First-principles data

According to hybrid DFT (HSE06), Sr6Sb3As (P21/c) has a calculated band gap of 1.4 eV. At the DFT (r2SCAN) level, a neutral Co vacancy in Fe7Co (I4/mmm) (Co-rich) shows a unrelaxed formation energy of 2.96 eV and a change of net moment of -1 μB. According to r2SCAN+rVV10, BaCuAsSe3 (P21/m) has an electrons per atom (filled shells, Ba 5p) of 6.0, a band centre from the valence band top (filled shells, Ba 5p) of -13.62 eV, an electrons per atom (filled shells, Cu 3d) of 9.8, a band centre from the valence band top (filled shells, Cu 3d) of -2.11 eV, an electrons per atom (filled shells, As 4s) of 2.0 and a band centre from the valence band top (filled shells, As 4s) of -10.75 eV. According to DFT (r2SCAN), Hf6PdBi2 (P-62m) has a nearest neighbours (Hf–Pd) of 2.67 Å and a nearest neighbours (Hf–Bi) of 3.02 Å. According to DFT (r2SCAN), Sc2MnCo3 (P63/mmc) has a mean interband ε2 from 800 to 2500 nm of 47. At the DFT (r2SCAN) level, Na5Er4Si4O16F (I-4) shows a distance to the next valence band of 0.00 eV. According to DFT (r2SCAN), B on Al's site next to Ge on Al's site in wurtzite AlN (P63mc) has a metastable transition level above valence band (+1/0) of 4.23 eV and a metastable transition level above valence band (0/-1) of 3.50 eV. According to r2SCAN+U, the (110) surface of beta-bismuth iron oxide (terminated by Bi over a half-occupied layer of O, O and O) has a surface energy of 0.9 J/m².